Heusler Co2FeGe (Fm-3m) by r²SCAN -> total magnetic moment 6.0 μB/formula unit
wurtsalt ZrZnN2 (P3m1) by r²SCAN -> total magnetic moment 0.00 μB/formula unit
sodium nickel vanadium oxide (NaNiVO4) (Cmcm) by PBE+U -> total magnetic moment 0.00 μB/formula unit
BiBa2GeO6 (Fm-3m) by r²SCAN+rVV10 -> total magnetic moment 0.00 μB/formula unit
mercury titanate (R-3c) by HSE06 -> total magnetic moment 0.00 μB/formula unit
Mg2AsN3 (Cmc21) by HSE06 -> total magnetic moment 0.00 μB/formula unit
Y2Sn2Te (Amm2) by r²SCAN -> total magnetic moment 0.00 μB/formula unit
protactinium rhodium phosphide (PaRh2P2) (P-3m1) by r²SCAN -> total magnetic moment 0.00 μB/formula unit
Cr3GaC2 (P63/mmc) by HISS -> total magnetic moment 7.59 μB/formula unit
trititanium aluminide (Fm-3m) by LDA -> total magnetic moment 1.0 μB/formula unit
Ni8Cd (I4/mmm) by SCAN+rVV10 (remark: another spin order may be lower) -> total magnetic moment 5.16 μB/formula unit
Al3Be2BS8 (P-4) by r²SCAN -> total magnetic moment 0.00 μB/formula unit
Mn-Pd compound MnPd4 (P-1) by LDA -> total magnetic moment 0.00 μB/formula unit
barium strontium iodide (BaSrI4) (P2/m) by HSEsol -> total magnetic moment 0.00 μB/formula unit
Zr-Co-Ru-Ga compound Zr3Co2RuGa3 (P-62m) by r²SCAN -> total magnetic moment 0.00 μB/formula unit
copper palladium oxide (CuPdO2) (Pmmm) by r²SCAN+U -> total magnetic moment 0.00 μB/formula unit